## LaBi3Te6 [P21/m], Zr on La's site, in the growth that favours it most
r2SCAN+rVV10 with HSE06 band edges results
defect formation energy ΔH$_D$,q (q = +2, E$_F$ = E$_V$): 0.50 eV
defect formation energy ΔH$_D$,q (q = +1, E$_F$ = E$_V$): 0.35 eV
defect formation energy ΔH$_D$,q (q = 0, E$_F$ = E$_V$): 1.23 eV
defect formation energy ΔH$_D$,q (q = -1, E$_F$ = E$_V$): 2.57 eV

## PtCuO$_2$ [Pmna], T/K = 600
r2SCAN results
frequency below which phonons contribute 50% of κ$_L$ in 100 nm grains: 81 cm-1
frequency below which phonons contribute 90% of κ$_L$ in 100 nm grains: 190 cm-1